Simulation summary

Q: What does r2SCAN meta-GGA give for Cs2PoOF4 [Cmcm, No. 63]?
A: The energy above hull is 9 meV/atom, the cohesive energy is 3.69 eV/atom, the density is 5.16 g/cm³ and the formation energy with spin-orbit coupling is -2.377 eV/atom.

Q: What does r²SCAN+U+rVV10 give for VSn2TlBr8 [P-1, No. 2]?
A: The energy above hull is 54 meV/atom, the density is 5.01 g/cm³ and the formation energy with spin-orbit coupling is -0.875 eV/atom.

Q: What does r²SCAN+rVV10 give for C8H6Br2Cu2N4 [P21/c, No. 14]?
A: The energy above hull is 294 meV/atom, the cohesive energy is 4.80 eV/atom and the density is 2.74 g/cm³.

Q: What does r2SCAN meta-GGA give for CaNbF7 [P21/m]?
A: The energy above hull is 0.0 meV/atom, the cohesive energy is 5.31 eV/atom and the density is 4.07 g/cm³.

Q: What does r2SCAN meta-GGA give for K2ScCO7P [P21/m, No. 11]?
A: The energy above hull is 35 meV/atom, the cohesive energy is 5.59 eV/atom and the density is 2.46 g/cm³.

Q: What does r2SCAN meta-GGA give for AgAcO2 [P63/mmc, No. 194]?
A: The energy above hull is 47 meV/atom, the cohesive energy is 5.34 eV/atom, the density is 7.18 g/cm³ and the formation energy with spin-orbit coupling is -2.317 eV/atom.

Q: What does r²SCAN+rVV10 give for Sr3SnAs4 [Pnma]?
A: The energy above hull is 83 meV/atom, the cohesive energy is 3.68 eV/atom, the density is 4.91 g/cm³ and the formation energy with spin-orbit coupling is -0.987 eV/atom.

Q: What does r²SCAN+rVV10 give for C10H5Cl4NS2 [P21]?
A: The energy above hull is 298 meV/atom, the cohesive energy is 4.77 eV/atom and the density is 1.81 g/cm³.

When Zn2TiO4 (spinel, Fd-3m) is measured, the density is 5.12 g/cm³.
Task: estimate the r2SCAN meta-GGA result for Zn2TiO4 [C2/m].
Answer: energy above hull 72 meV/atom, cohesive energy 5.01 eV/atom and density 5.12 g/cm³

Task: estimate the r²SCAN+rVV10 result for NiH3IO6·6H2O [Pc, No. 7].
Answer: energy above hull 5 meV/atom, cohesive energy 3.57 eV/atom, density 2.87 g/cm³ and formation energy with spin-orbit coupling -0.962 eV/atom

Task: estimate the r2SCAN meta-GGA result for Ruddlesden-Popper Al2La2SrO7.
Answer: energy above hull 8 meV/atom, cohesive energy 6.57 eV/atom and density 6.09 g/cm³

Q: What does r²SCAN+rVV10 give for UTm3Tl3S8 [R-3m, No. 166] (remark: 4f levels left out)?
A: The energy above hull is 25 meV/atom, the density is 6.68 g/cm³ and the net moment without 4f moments is 0.00 μB per formula unit.